Simulation summary

## C₁₂S₂Cl₁₀ (C2/c)
r²SCAN + SOC results
r2SCAN gap with the coupling: 2.71 eV

## KOs2O6 (Fd-3m)
optB86b-vdW results
energy of formation: -1.33 eV per atom